Simulation summary

Calculations on Ag8GeS6 (space group Pna21) with r2SCAN+D4 yield a unit cell volume (60 atoms) of 1182 Å³.
Calculations on TaAu2Ga (space group Cmmm) with DFT-PBEsol yield a unit cell volume of 134.1 Å³ and a number of formula units Z of 2.
Calculations on Y<sub>2</sub>AgAuTe (space group P-6m2) with WC yield a unit-cell volume of 128.3 Å³ and a number of atoms in the cell of 5.
With DFT (r2SCAN), we obtain for Ruddlesden–Popper Sr<sub>3</sub>Ru<sub>2</sub>O<sub>7</sub> (space group I4/mmm) a unit cell volume (24 atoms) of 315.1 Å³ and a volume per atom of 13.13 Å³.
Calculations on trigonal Se (space group P3<sub>2</sub>21) with r2SCAN+D3(BJ) yield a cell volume V (3 atoms) of 81.04 Å³.
Calculations on Ge2Si11C (space group Imm2) with DFT (r2SCAN) yield a unit cell volume (28 atoms) of 527.0 Å³.
With DFT-PBEsol, we obtain for TaNb<sub>3</sub>As<sub>4</sub> (space group C2) a unit-cell volume of 274.0 Å³ and a number of formula units Z of 2.
Calculations on Sr<sub>3</sub>Ti<sub>2</sub>ZrO<sub>9</sub> (space group P4/mmm) with DFT-PBE yield a cell volume V (Z = 1) of 195.6 Å³.
With revTPSS, we obtain for CoRu3 (space group P63/mmc) a unit cell volume of 100.2 Å³ and a number of formula units Z of 2.
Calculations on SrMnO<sub>3</sub> (space group Pnma) with r2SCAN+rVV10 yield a unit-cell volume (Z = 4) of 245.8 Å³.
Calculations on Li<sub>2</sub>TeO<sub>4</sub> (space group P4<sub>1</sub>22) with r2SCAN+rVV10 yield a cell volume (Z = 4) of 298.5 Å³ and a volume per atom of 10.66 Å³.
With DFT (r2SCAN), we obtain for Nb<sub>2</sub>RuCu (space group P4/mmm) a unit cell volume (Z = 1) of 61.78 Å³.
With PBE+U, we obtain for Gd<sub>3</sub>Ni<sub>4</sub>Si<sub>4</sub> (space group Immm) a cell volume (22 atoms) of 361.5 Å³.
With DFT (r2SCAN), we obtain for Ta<sub>3</sub>Nb<sub>4</sub>VC<sub>5</sub>N<sub>3</sub> (space group Cm) a volume of the unit cell of 351.8 Å³ and a number of formula units Z of 2.
Calculations on In3GaP4 (space group P-43m) with DFT-PBEsol yield a unit-cell volume (8 atoms) of 191.7 Å³.
Calculations on IrIn<sub>2</sub> (space group Fddd) with vdW-DF3-opt1 yield a unit cell volume (48 atoms) of 948.2 Å³ and a volume per atom of 19.75 Å³.
Calculations on KLaTaMoO<sub>6</sub> (space group C2/c) with DFT (r2SCAN) yield a volume of the conventional unit cell (Z = 4) of 520.8 Å³.
Calculations on GaAlTe2 (space group P3m1) with r2SCAN+D3(BJ) yield a volume of the unit cell of 492.7 Å³ and a number of atoms in the cell of 16.
Calculations on CuAu-ordered GaP<sub>0.5</sub>As<sub>0.5</sub> (space group P-4m2) with GFN1-xTB (tight binding) yield a cell volume of 92.65 Å³, a number of atoms in the cell of 4 and a volume per atom of 23.16 Å³.
With rev-vdW-DF2, we obtain for ZrSn<sub>2</sub>S<sub>3</sub>Se<sub>3</sub> (space group Cm) a volume of the conventional unit cell (Z = 2) of 446.0 Å³.
With r2SCAN+rVV10, we obtain for AlHTe (space group P2<sub>1</sub>2<sub>1</sub>2<sub>1</sub>) a volume of the conventional unit cell of 242.4 Å³ and a number of atoms in the cell of 12.
With r2SCAN+D3(BJ), we obtain for ordered WS<sub>0.5</sub>Se<sub>1.5</sub> (space group P-6m2) a unit cell volume (12 atoms) of 238.3 Å³.
With r2SCAN+D3(BJ), we obtain for BiRhI<sub>6</sub> (space group C2) a volume of the conventional unit cell of 620.9 Å³, a number of formula units Z of 2 and a volume per atom of 38.81 Å³.
Calculations on (SCl<sub>3</sub>)(SO<sub>3</sub>Cl) (space group P-3) with r2SCAN+D4 yield a conventional cell volume of 440.6 Å³ and a number of formula units Z of 2.
With DFT-PBEsol, we obtain for BaSeS<sub>3</sub> (space group P2<sub>1</sub>/m) a conventional cell volume (10 atoms) of 258.8 Å³.
With hybrid DFT (HSE06), we obtain for EuAgSF (space group P4/nmm) a conventional cell volume (8 atoms) of 151.1 Å³.
Calculations on SrMgAg (space group Pnma) with DFT (r2SCAN) yield a conventional cell volume of 333.2 Å³ and a number of atoms in the cell of 12.
With DFT (r2SCAN), we obtain for ZrTiP2O (space group C2/m) a cell volume (20 atoms) of 346.8 Å³.
With SevenNet-0 (machine-learned potential), we obtain for NbNiSi (space group P4/nmm) a cell volume of 82.54 Å³, a number of formula units Z of 2 and a volume per atom of 13.76 Å³.
Calculations on Y2Co4SiGeAs2 (space group Amm2) with r2SCAN+rVV10 yield a cell volume V of 304.9 Å³ and a number of formula units Z of 2.
With MACE-MPA-0 (machine-learned potential), we obtain for MoTaC<sub>2</sub> (space group P-3m1) a volume of the unit cell (Z = 1) of 44.21 Å³.
With r2SCAN+rVV10, we obtain for Sr<sub>3</sub>In<sub>2</sub>O<sub>5</sub>Cl<sub>2</sub> (space group P4<sub>2</sub>/mnm) a unit cell volume (Z = 4) of 823.2 Å³.